First-principles data

YAu2Al3 (C2/m) by DFT (r2SCAN) -> optical reflectivity R at 450 nm 53 %, optical reflectivity R at 550 nm 51 %, optical reflectivity R at 633 nm 52 %, optical reflectivity R at 650 nm 53 %
Sr10Mg2Fe3Mo5O30 (P-1, #2) by r²SCAN+U -> electron effective mass 3.70 mₑ